Computed values

With r2SCAN, we obtain for cubic Ba<sub>8</sub>SrB<sub>6</sub>N<sub>12</sub> (space group Pm-3m, #221) a volume per atom of 18.8 Å^3/atom.
Calculations on cubic Rb<sub>2</sub>NaCmBr<sub>6</sub> (space group Fm-3m, #225) with r2SCAN+rVV10 yield a Na–Br nearest-neighbor distance of 2.81 Å, a closest curium–bromine separation of 2.82 Å and a Rb–Br nearest-neighbor distance of 3.98 Å.